r2SCAN+U+rVV10 gives CsTl$_2$MoBr$_6$ [P2$_1$/c] a field gradient Vzz (Mo) of -0.93 ×10²¹ V/m², a field gradient's asymmetry (Mo) of 0.37, a quadrupole coupling size (Mo) of 0.496 MHz and a highest NQR line (Mo) of 0.145 MHz. r2SCAN+rVV10 predicts that Sr$_6$Sb$_2$PS [P2$_1$/c] has a field gradient Vzz (Sb) of -6.56 ×10²¹ V/m², a field gradient's asymmetry (Sb) of 0.55, a quadrupole coupling size (Sb) of 86.2 MHz, a highest NQR line (Sb) of 24.6 MHz, a field gradient Vzz (P) of -2.26 ×10²¹ V/m² and a field gradient's asymmetry (P) of 0.87. r2SCAN predicts that B$_2$AsP [P$\bar{4}$m2] has a field gradient Vzz (B) of -0.093 ×10²¹ V/m², a field gradient's asymmetry (B) of 0.68, a quadrupole coupling size (B) of 0.091 MHz, a highest NQR line (B) of 0.049 MHz, a field gradient Vzz (As) of 0.24 ×10²¹ V/m² and a field gradient's asymmetry (As) of 0.00. r2SCAN predicts that La4Sn5Si2 [P2/m] has a field gradient Vzz (Si) of -2.96 ×10²¹ V/m² and a field gradient's asymmetry (Si) of 0.44. r2SCAN gives ScZrRu [Ima2] a field gradient Vzz (Sc) of 3.61 ×10²¹ V/m², a field gradient's asymmetry (Sc) of 1, a quadrupole coupling size (Sc) of 19.2 MHz, a highest NQR line (Sc) of 3.67 MHz, a field gradient Vzz (Zr) of -8.47 ×10²¹ V/m² and a field gradient's asymmetry (Zr) of 0.91. r2SCAN gives Pu2Rh2In [P4/mbm] a field gradient Vzz (Rh) of 9.30 ×10²¹ V/m², a field gradient's asymmetry (Rh) of 0.76, a field gradient Vzz (In) of 8.43 ×10²¹ V/m², a field gradient's asymmetry (In) of 0.11, a quadrupole coupling size (In) of 157 MHz and a highest NQR line (In) of 26.2 MHz. r2SCAN predicts that LaYAl$_4$ [F$\bar{4}$3m] has a field gradient Vzz (La) of 0.00 ×10²¹ V/m², a field gradient Vzz (Y) of 0.00 ×10²¹ V/m², a field gradient Vzz (Al) of 1.34 ×10²¹ V/m², a field gradient's asymmetry (Al) of 0.00, a quadrupole coupling size (Al) of 4.74 MHz and a highest NQR line (Al) of 1.42 MHz. r2SCAN predicts that YPd2Zn4 [P42/mnm] has a field gradient Vzz (Zn) of 4.59 ×10²¹ V/m², a field gradient's asymmetry (Zn) of 0.23, a quadrupole coupling size (Zn) of 13.5 MHz and a highest NQR line (Zn) of 4.02 MHz. r2SCAN+rVV10 predicts that Sb3Se2 [R-3m] has a field gradient Vzz (Se) of 2.51 ×10²¹ V/m² and a field gradient's asymmetry (Se) of 0.00. r2SCAN gives Hf$_4$GaSiC$_2$ [P$\bar{6}$m2] a field gradient Vzz (C) of 0.22 ×10²¹ V/m² and a field gradient's asymmetry (C) of 0.00. r2SCAN predicts that Y$_3$Ag$_3$TeS$_8$ [R$\bar{3}$m] has a field gradient Vzz (Ag) of 0.73 ×10²¹ V/m², a field gradient's asymmetry (Ag) of 0.49, a field gradient Vzz (Y) of 3.50 ×10²¹ V/m², a field gradient's asymmetry (Y) of 0.09, a field gradient Vzz (Te) of -7.37 ×10²¹ V/m² and a field gradient's asymmetry (Te) of 0.00. r2SCAN+rVV10 predicts that CaPbMnSe$_3$ [Cmcm] has a field gradient Vzz (Ca) of 0.55 ×10²¹ V/m², a field gradient's asymmetry (Ca) of 0.12, a quadrupole coupling size (Ca) of 0.540 MHz, a highest NQR line (Ca) of 0.116 MHz, a field gradient Vzz (Pb) of -9.35 ×10²¹ V/m² and a field gradient's asymmetry (Pb) of 0.45. r2SCAN predicts that YMg$_4$Cu$_2$ [Cmmm] has a field gradient Vzz (Y) of 3.88 ×10²¹ V/m², a field gradient's asymmetry (Y) of 0.08, a field gradient Vzz (Cu) of -1.97 ×10²¹ V/m², a field gradient's asymmetry (Cu) of 0.02, a quadrupole coupling size (Cu) of 10.5 MHz and a highest NQR line (Cu) of 5.23 MHz. r2SCAN+rVV10 predicts that Ba$_4$N [P$\bar{1}$] has a field gradient Vzz (N) of -1.71 ×10²¹ V/m², a field gradient's asymmetry (N) of 0.78, a quadrupole coupling size (N) of 0.843 MHz and a highest NQR line (N) of 0.796 MHz. r2SCAN+U predicts that MnGeTeO$_6$ [P$\bar{3}$1c] has a field gradient Vzz (Mn) of -0.91 ×10²¹ V/m², a field gradient's asymmetry (Mn) of 0.00, a quadrupole coupling size (Mn) of 7.24 MHz, a highest NQR line (Mn) of 2.17 MHz, a field gradient Vzz (Ge) of 2.09 ×10²¹ V/m² and a field gradient's asymmetry (Ge) of 0.00. r2SCAN+rVV10 predicts that C24H32FeN8O4 [P-1] has a field gradient Vzz (Fe) of 18.8 ×10²¹ V/m² and a field gradient's asymmetry (Fe) of 0.13.